Sc$_2$SrS$_2$Se$_2$ (Cccm)
functional: vdW-DF3-opt1
cell volume: 740.4 Å³
number of atoms in the cell: 28
volume per atom: 26.44 Å³

GeSiN2O (Cc)
functional: DFT-PBE
cell volume V: 263.6 Å³
number of atoms in the cell: 20
volume per atom: 13.18 Å³